Calculated properties

Crystal & Symmetry & Theory & Result & expt. \\
\hline
CuBr & P63/mmc & DFT-r2SCAN & effective mass of holes in the a–b plane 0.82 m₀; effective hole mass along the crystallographic c axis 19 m₀ & CuBr (F-43m): hole mass = 1.4 m_e, hole mass = 1.4 m_e (weighted average) \\
MnF4 & Cmce & r2SCAN+U+rVV10 & hole effective mass along the a axis 1.9 m₀; effective hole mass along the crystallographic c axis 8.9 m₀; m*$_h$,b 41 m₀ & - \\
Na$_2$YHgF$_8$ & P$\bar{1}$, #2 & DFT-r2SCAN & m$_h$ at 5° to [100] 12 m₀; hole eff. mass (8° from [01$\bar{1}$]) 49 m₀ & - \\
Rb2KCd2Cl7 & I4/mmm & r2SCAN+rVV10 & effective mass of holes in the a–b plane 1.3 m₀; effective hole mass along the crystallographic c axis 36 m₀ & - \\
CsIF4 & I4/mcm & DFT-r2SCAN & effective hole mass along the crystallographic c axis 28 m₀ & - \\
ordered Hg$_{0.5}$Cd$_{0.5}$F$_3$ & R$\bar{3}$, #148 & DFT-r2SCAN & effective mass of holes in the a–b plane 6.8 m₀; effective hole mass along the crystallographic c axis 4.7 m₀ & - \\
K$_3$CdPu$_2$O$_9$ & P$\bar{3}$m1, #164 & DFT-r2SCAN & effective mass of holes in the a–b plane 6.0 m₀; effective hole mass along the crystallographic c axis 12 m₀ & - \\
TiSn$_7$O$_{16}$ & Immm, #71 & DFT-r2SCAN & hole effective mass along the a axis 1.5 m₀; m*$_h$,b 1.5 m₀; effective hole mass along the crystallographic c axis 2.0 m₀ & - \\
Ca10(PO4)6Te & P-3 & DFT-r2SCAN & effective mass of holes in the a–b plane 9.5 m₀ & - \\
MnGaPaO$_5$ & C2/c, #15 & r2SCAN+U & m$_h$ at 20° to [100] 2.5 m₀; m*$_h$,b 2.8 m₀; hole effective mass at 20° from the c* axis 4.6 m₀ & - \\
Ba2Ca(HPO4)2(H2PO4)2 & P21/c & DFT-r2SCAN & m$_h$ at 2° to [100] 6.0 m₀; hole effective mass at 2° from the c* axis 44 m₀ & - \\
Cs$_3$Sm(PO$_4$)$_2$ & P$\bar{3}$m1, #164 & DFT-r2SCAN & effective mass of holes in the a–b plane 9.1 m₀; effective hole mass along the crystallographic c axis 4.9 m₀ & - \\
PbTi3O7 & P21/m & DFT-r2SCAN & m*$_h$,b 0.94 m₀; hole effective mass along the a axis 1.7 m₀ & - \\
Ag$_2$HgSnSe$_3$S & Cm, #8 & r2SCAN+rVV10 & m*$_h$,b 0.63 m₀; hole effective mass at 13° from the c* axis 0.71 m₀; m$_h$ at 13° to [100] 1.1 m₀ & - \\
K2AuO2 & I4/mmm & DFT-r2SCAN & effective mass of holes in the a–b plane 4.0 m₀; effective hole mass along the crystallographic c axis 21 m₀ & - \\
FeGe(BO$_3$)$_2$ & P$\bar{1}$, #2 & r2SCAN+U & m$_h$ at 3° to [100] 14 m₀; hole eff. mass (3° from [111]) 36 m₀ & - \\
ScBr$_2$Cl & C2/m, #12 & r2SCAN+rVV10 & hole eff. mass (7° from [101]) 0.73 m₀; hole eff. mass (8° from [10$\bar{1}$]) 2.2 m₀; m*$_h$,b 2.3 m₀ & - \\
Gd$_3$NpO$_4$Br$_4$ & Amm2, #38 & r2SCAN+rVV10 & m*$_h$,b 45 m₀ & - \\
C5H18N2O21Se6V3 & P1 & r2SCAN+U+rVV10 & hole eff. mass (10° from [110]) 25 m₀; hole effective mass at 15° from the c* axis 43 m₀ & - \\
K$_3$ScSb$_2$ & Ibam, #72 & r2SCAN+rVV10 & effective hole mass along the crystallographic c axis 0.45 m₀; hole effective mass along the a axis 3.2 m₀ & - \\
LiLaBe$_2$H$_8$ & P$\bar{3}$, #147 & DFT-r2SCAN & effective mass of holes in the a–b plane 1.2 m₀; effective hole mass along the crystallographic c axis 1.3 m₀ & - \\
CsAgAu$_2$Se$_2$ & C2/m, #12 & r2SCAN+rVV10 & effective hole mass along a direction tilted 6° from the normal to the b–c plane 0.38 m₀; m*$_h$,b 0.43 m₀; hole eff. mass (6° from c) 0.79 m₀ & - \\
AuTaF$_6$ & R$\bar{3}$, #148 & DFT-r2SCAN & effective mass of holes in the a–b plane 6.4 m₀; effective hole mass along the crystallographic c axis 3.7 m₀ & - \\
ordered Mg$_{0.5}$Hg$_{0.5}$Te & I$\bar{4}$2d, #122 & r2SCAN+rVV10 & effective mass of holes in the a–b plane 0.71 m₀; effective hole mass along the crystallographic c axis 0.71 m₀ & - \\